* cubic BiSnPd4 (F-43m), cell parameters taken from Ag4SnBi: DFT (r2SCAN) minimum optical phonon frequency ω_min at the Γ point (imaginary modes negative) -79.06 cm^-1
* cubic TaAlPb2O6 (Fm-3m): SevenNet-0 (machine-learned potential) minimum optical phonon frequency ω_min at the Γ point (imaginary modes negative) -38.17 cm^-1